DFT results

According to r2SCAN+rVV10, Pb3SI3Br [No. 11] has a hole eff. mass (b direction) of 0.95 mₑ, a hole effective mass mh* at 4° from the (100) normal of 1.1 mₑ and an effective hole mass along a direction tilted 4° from the c axis of 3.4 mₑ. According to r2SCAN+U, Ac2MgMnO6 [No. 225] has an electric field gradient Vzz at Mg of 0.00 ×10²¹ V/m², an electric field gradient Vzz at Mn of -0.014 ×10²¹ V/m², an asymmetry parameter of the electric field gradient at Mn of 0.00, a magnitude of CQ(Mn) of 0.115 MHz, a frequency of the uppermost Mn NQR line of 0.035 MHz and an electric field gradient Vzz at Ac of 0.062 ×10²¹ V/m².